## MnRuIr4 (P2/m)
TASK results
remark: another spin order may be lower
magnetic moment per formula unit: 2.64 μB